Calculated properties

Q: What does PBEsol give for Zr2FeLiO6 in R3 (remark: another spin order may be lower)?
A: The total spin moment per formula unit is 5.0 μB.

Q: What does r2SCAN give for CaN4 in Pnma?
A: The total spin moment per formula unit is 0.00 μB.

Task: estimate the r2SCAN result for NaRhVO4 in Pnma.
Answer: total spin moment per formula unit 0.00 μB

Q: What does r2SCAN give for arsenic monoxide in P21/c?
A: The total spin moment per formula unit is 0.00 μB.

Task: estimate the r2SCAN result for HfGa5AcLa4SrO18 in P3.
Answer: total spin moment per formula unit 0.00 μB

Q: What does r2SCAN give for Ta3N4 in Pm-3m?
A: The total spin moment per formula unit is 0.00 μB.

Q: What does r2SCAN+U give for RuNiLa2O6 in P21/c?
A: The total spin moment per formula unit is 0.00 μB.

Q: What does r2SCAN+U give for CrCaP2O7 in P21/c?
A: The total spin moment per formula unit is 0.00 μB.